formula & symmetry & theory & result \\
\hline
ZrI3 & R32, #155 & r²SCAN+D4 & volume of the conventional unit cell (hexagonal axes) 907.0 Å³; number of formula units Z 6; volume per atom 37.79 Å³ \\
In2GaP3 & I-4m2 & PET-OMat-S (machine-learned potential) & volume of the conventional unit cell 293.9 Å³; number of atoms in the cell 12; volume per atom 24.49 Å³ \\